DFT results

Q: What does DFT-r2SCAN give for EuAuAl6 in P4/mmm?
A: The sizes of spin moments (with spin-orbit coupling, Eu) is 6.81 μB.

Task: estimate the DFT-r2SCAN result for KFeInH6 in P312.
Answer: energy above hull 30 meV/atom, cohesive energy 2.51 eV/atom and density 3.38 g/cm³

Task: estimate the r2SCAN+rVV10 result for La2Ir2Ni in Immm.
Answer: formation energy -0.59 eV/atom

Q: What does r2SCAN+rVV10+SOC give for KInS in P2_1/m (remark: doubtful)?
A: The electron effective mass is 0.44 m_e.

Q: What does r2SCAN with spin–orbit coupling give for CaAu2SnS4 in I222?
A: The undoped conductivity over relaxation time (900 K) is 0.0011 ×10¹⁸ per Ω m s.

Q: What does DFT-r2SCAN give for Pd2TiSb in P4/mmm?
A: The absorption of a small sphere in water (400 to 700 nm) is 11 μm²/μm³ and the absorption of a small sphere in water (700 to 1350 nm) is 6.3 μm²/μm³.

Task: estimate the r2SCAN+U result for Rb2UPuO6 in Fm-3m.
Answer: site moments (U) 0.04 μB and site moments (Pu) 3.57 μB

Task: estimate the r2SCAN with spin–orbit coupling result for CB electrons in Ta2O5 in Pbam.
Answer: highest power factor over relaxation time (with a coefficient of at least 100 microvolt per K, 300 K) 7.0 ×10¹⁰ W/(m K² s)

Task: estimate the r2SCAN with HSE06 band edges result for a nitrogen-for-oxygen substitution in ordered PbZr0.75Ti0.25O3 in P1 (Wyckoff position 1a at (0.03, 0.38, 0.02), chemical potentials most favourable to the defect) (remark: further charges may be stable).
Answer: formation energy with Fermi level at valence band top (charge +3) -0.30 eV, formation energy with Fermi level at valence band top (charge +2) 0.92 eV, formation energy with Fermi level at valence band top (charge +1) 2.49 eV, formation energy with Fermi level at valence band top (charge 0) 3.47 eV and formation energy with Fermi level at valence band top (charge -1) 4.55 eV

Task: estimate the r2SCAN with spin–orbit coupling result for SnGeS3 in P2_1/c.
Answer: undoped Seebeck coefficient (best conducting, 900 K) 554 μV/K and undoped Seebeck coefficient (second, 900 K) -257 μV/K

Q: What does DFT-r2SCAN give for Si on Zn's site in amorphous InGaZnO4 (mean over sites, Fermi level at the valence band's top, against Si and hcp Zn) (remark: the same calculation in HSE06 failed its lab check; a learned potential made the glass)?
A: The formation energy (charge +2) is -6.06 eV.

Task: estimate the r2SCAN+U result for Ba3NiSn2O9 in P-3m1 (T = 600 K).
Answer: cubic forces at classical thermal displacements percent of harmonic 29, four phonon percent of heat carrying phonons scattering 12 and tunnelling percent of conductivity 29

Q: What does DFT-r2SCAN give for ordered Mg0.5Zn0.5Pd in P4/mmm?
A: The formation energy is -0.66 eV/atom.

Task: estimate the DFT-r2SCAN result for Pd8Ga2P in C2/m.
Answer: reflectance (450 nm) 49 %, reflectance (550 nm) 54 %, reflectance (633 nm) 58 % and reflectance (650 nm) 58 %

Q: What does DFT-r2SCAN give for AlPaGeO6 in P-31c?
A: The distance to the next valence band is 0.22 eV.

Task: estimate the DFT-r2SCAN result for CrFeCoGe in Imm2.
Answer: computed band gap 0.00 eV